Calculated properties

- C10H2Cl2O2S2 (P21/c), at 4 GPa: N12-SX calculated direct band gap 1.067 eV
- Ag3Au3Ge10P12 (R3m), (11-20)-oriented surface: r2SCAN+rVV10 electron work function 4.91 eV
- MgInNO (Pmc21): PBEsol (remark: without LO-TO splitting) highest Γ-point phonon frequency 584 cm^-1
- ZrAgZn (P-6m2): r2SCAN worst-axis ρ0λ 27.3 ×10⁻¹⁶ Ω m²
- amorphous Hf67Nb33 oxide: r2SCAN+rVV10 (remark: a learned potential made the glass; this method failed its lab check; its conductivities tend to be low) harmonic Allen-Feldman heat conductivity at 300 K 0.814 W/m-K, thermal diffusivity at 300 K 0.335 mm²/s
- LaZn(111) (Pm-3m) on KPrTe2(0001) (R-3m): r2SCAN+rVV10 closest atomic contact across the interface 3.20 Å, interface dipole (ID) 1.65 eV
- MgNi2SbO6 (R3): r2SCAN+U nickel 3d density of states at the Fermi energy per eV per nickel atom 0.30, antimony 5s density of states at the Fermi energy per eV per antimony atom 0.001, antimony 5p density of states at the Fermi energy per eV per antimony atom 0.009, oxygen 2p density of states at the Fermi energy per eV per oxygen atom 0.24
- Zn3Sb2 (C2/m): r2SCAN+rVV10 (remark: may be too low, without LO-TO splitting) maximum phonon frequency 237 cm^-1